Calculated properties

- CdHPO3 (space group R-3), at 600 K: r²SCAN cubic-to-harmonic force ratio in percent at classical thermal displacements 21, percentage contribution of four-phonon processes to the scattering of heat-carrying phonons 23, percentage contribution of tunneling to thermal conductivity 44